* C2 Dy3 V13 (No. 191): DFT (PBE) volume of the conventional unit cell 276.1 Å³, number of formula units Z 1
* Fe1 O6 Ta1 Ti1 (No. 43): r²SCAN+U volume of the conventional unit cell 868.3 Å³, number of formula units Z 8